Computed values

When Ga6NiY [P4/mmm] is calculated with r2SCAN, the resistivity times mean free path along worst axis is 27.8 ×10⁻¹⁶ Ω m².

When Au3Zr5B [P6_3/mcm] is calculated with r2SCAN, the resistivity times mean free path along worst axis is 44.8 ×10⁻¹⁶ Ω m².

We ran HSE06+D3 on a free-standing 2D crystal of HfS2Br2 [C2/m] (1L) and found that its cleavage energy is 0.17 J/m².

We ran r2SCAN on Ni13La4C4 [Cmmm] and found that its mean interband ε2 from 800 to 2500 nm is 33.

When EuK2SiSe5 [P2_1/c] is calculated with r2SCAN+rVV10, the mean Bader basin volume (K) is 22.0 Å³, the mean Bader basin volume (Eu) is 20.4 Å³, the mean Bader basin volume (Si) is 8.3 Å³ and the mean Bader basin volume (Se) is 35.6 Å³.

When the N-Mn pair (N_{i}–Mn_{Ga}) in wurtzite GaN is calculated with HSE06, the transition level above valence band (+2/+1) is 0.39 eV, the transition level below conduction band (+2/+1) is 2.81 eV, the transition level above valence band (+1/0) is 0.98 eV, the transition level below conduction band (+1/0) is 2.22 eV, the transition level above valence band (0/-1) is 2.39 eV and the transition level below conduction band (0/-1) is 0.81 eV.

We ran HSE06 on Zn substituting for In (site 1 of 3) in Ag3In2GaSe6 [C2] (1 in 4) (remark: doubtful: the k-mesh, or the interpolation on it, may be too coarse) and found that its calculated widest gap near the Fermi level is 1.126 eV.

We ran r2SCAN+rVV10 on K2Te [Fm-3m] and found that its bulk modulus is 15 GPa.

We ran r2SCAN+rVV10 on La8GeAs3Se4 [R-3m] and found that its shear modulus is 41.4 GPa, its Young's modulus is 104 GPa, its Poisson ratio is 0.26, its density is 6.17 g/cm³, its hydrostatic bulk modulus is 71.4 GPa and its universal anisotropy index is 1.3.

When Pnma TiSi(001) on P63/m Si3N4(0001) is calculated with r2SCAN+rVV10, the shortest distance across is 1.81 Å and the interface dipole is -0.39 eV.

We ran PBEsol on Hg4PbS4Se [R3m] (in the CdHg4S4Se lattice) and found that its lowest optical phonon at the zone centre (negative if imaginary) is -25.38 cm⁻¹.

When Cr2ScNa3S6 [C2/m] is calculated with r2SCAN, the field gradient Vzz (Sc) is 0.83 ×10²¹ V/m², the field gradient's asymmetry (Sc) is 0.11, the quadrupole coupling size (Sc) is 4.41 MHz, the highest NQR line (Sc) is 0.943 MHz, the field gradient Vzz (Cr) is -0.057 ×10²¹ V/m² and the field gradient's asymmetry (Cr) is 0.86.

We ran r2SCAN on Ga3Cu2NiZrHf2 [Amm2] and found that its mean interband ε2 from 800 to 2500 nm is 33.

When Mo(111)/ZnGeO3(0001) is calculated with r2SCAN+rVV10 (remark: this method failed a lab check: work of separation), the work of separation is 2.00 J/m².

When Sn3Te2S2 [C2/m] is calculated with r2SCAN+rVV10 (remark: metallic, and in good metals electrons carry most of the heat), the bulk over shear modulus is 2.08, the longitudinal sound speed is 3.26 km/s, the transverse sound speed is 1.77 km/s, the mean sound speed is 1.97 km/s, the Debye temperature is 192 K and the minimum lattice thermal conductivity is 0.40 W/(m K).

When RhZrHf [P4/mmm] is calculated with r2SCAN, the mean Bader basin volume (Hf) is 17.2 Å³, the mean Bader basin volume (Zr) is 16.1 Å³ and the mean Bader basin volume (Rh) is 22.5 Å³.

We ran r2SCAN+rVV10 with HSE06 band edges on Mg on Cd's site in MgCd3Te4 [P-43m] (in the growth that favours it most) and found that its formation energy with Fermi level in mid gap is 0.01 eV.

We ran r2SCAN on Ge substituting for Ga in chalcopyrite CuGaTe2 [I-42d] (25% Ge) and found that its lattice constant a is 6.064 Å, its lattice constant c is 12.10 Å, its mean distance from the doped site to its 4 nearest neighbours is 2.763 Å and its change in volume per atom is 1.747 %.

When InIrZr [P-62m] is calculated with r2SCAN, the magnetic moment is 0.03 μB per atom.

When KCmGeS4 [P2_1] is calculated with r2SCAN+rVV10, the electron density of states mass is 1.9 m_e, the effective density of conduction states at 300 K is 6.4e+19 per cm³, the distance to the next conduction band of its spin is 0.16 eV, the hole mass is 0.95 m_e, the hole density of states mass is 2.3 m_e and the effective density of valence states at 300 K is 8.5e+19 per cm³.

When Mn15Si26 [I-42d] is calculated with r2SCAN+rVV10, the formation energy is -0.27 eV per atom.

When Co2NbB4 [Immm] is calculated with PET-OMat-S (machine-learned potential), the lowest optical phonon at the zone centre (negative if imaginary) is 190.5 cm⁻¹.

We ran r2SCAN on Ag3VO4 [I-42m] and found that its mean electronic permittivity is 5.00.

We ran r2SCAN on CaPd2Zn10 [Fmmm] and found that its width of hyperbolic range is 0.00 eV and its mean interband ε2 from 800 to 2500 nm is 58.

When BaWO4(001)/cubic PbTiO3(100) is calculated with r2SCAN+rVV10, the work of separation is 1.16 J/m², the shortest distance across is 2.17 Å and the interface dipole is -0.474 eV.

We ran HSE06 on a (110) slab of GaFeSc4 [C2/c] (thickness t = 12.5 Å) and found that its calculated band gap is 0.00 eV.

We ran MS-PBEl on Al2Os2LaB [P4/mmm] and found that its volume is 16.8 Å³ per atom.

When Ir3Cr [P6_3/mmc] is calculated with r2SCAN, the magnetisation is 0.21 T and the spin polarisation at Fermi level is 45 %.

When PtTiSi [F-43m] is calculated with r2SCAN, the gap slope with pressure is 3.5 meV/GPa, the calculated gap slope with log volume is -0.63 eV, the calculated least direct gap slope with log volume is -2.13 eV and the hydrostatic bulk modulus is 180 GPa.

We ran PET-OMat-S (machine-learned potential) on CuIn3Cl4 [I-42m] and found that its lowest optical phonon at the zone centre (negative if imaginary) is -42.36 cm⁻¹.

We ran r2SCAN0 on CuKC2 [P4/mmm] and found that its calculated band gap is 3.74 eV.

When AlLiAs2O7 [C2] is calculated with r2SCAN, the mean on site force constant (Li) is 51 N/m, the mean on site force constant (Al) is 289 N/m, the mean on site force constant (As) is 801 N/m and the mean on site force constant (O) is 308 N/m.